{"formula": "Ag2BiSbSe4", "sg": "Imma", "xc": "HSE06", "calculated least direct gap [eV]": 1.49, "calculated band gap with spin-orbit coupling [eV]": 0.55, "calculated least direct gap with spin-orbit coupling [eV]": 1.35}
{"formula": "C6H20FeN14O8", "sg": "P-1", "xc": "HSE06", "calculated least direct gap [eV]": 3.08}
{"formula": "BiHoK2S4", "sg": "P2/m", "xc": "r2SCAN+rVV10", "remark": "4f levels left out", "calculated least direct gap [eV]": 2.62}
{"formula": "CoPaS4U", "sg": "P-1", "xc": "r²SCAN", "calculated least direct gap [eV]": 0.28, "calculated band gap with spin-orbit coupling [eV]": 0.20}
{"formula": "RbAgBi2Br8", "sg": "P-1", "xc": "r2SCAN+rVV10", "calculated least direct gap [eV]": 1.68, "calculated band gap with spin-orbit coupling [eV]": 1.04}
{"formula": "F8Pb2Th", "sg": "C2/m", "xc": "HSE06", "calculated least direct gap [eV]": 6.69, "calculated band gap with spin-orbit coupling [eV]": 6.07, "calculated least direct gap with spin-orbit coupling [eV]": 6.23}
{"formula": "AgNb13O33", "sg": "C2", "xc": "HSE06", "calculated least direct gap [eV]": 3.33, "calculated band gap with spin-orbit coupling [eV]": 3.08}
{"formula": "As2Rb2Si", "sg": "Ibam", "xc": "HSE06", "calculated least direct gap [eV]": 2.06}
{"formula": "Ba2TmRuO6", "sg": "Fm-3m", "xc": "r²SCAN", "remark": "4f levels left out", "calculated least direct gap [eV]": 1.10}
{"formula": "SnGeO3", "sg": "R-3", "xc": "HSE06", "calculated least direct gap [eV]": 3.26, "calculated band gap with spin-orbit coupling [eV]": 2.79, "calculated least direct gap with spin-orbit coupling [eV]": 3.24}
{"formula": "tungsten oxytetrabromide (WOBr4)", "sg": "I4/m", "xc": "HSE06", "calculated least direct gap [eV]": 1.72, "calculated band gap with spin-orbit coupling [eV]": 1.42, "calculated least direct gap with spin-orbit coupling [eV]": 1.42}
{"formula": "F4OZn3", "sg": "Cmcm", "xc": "r2SCAN+rVV10", "calculated least direct gap [eV]": 3.23}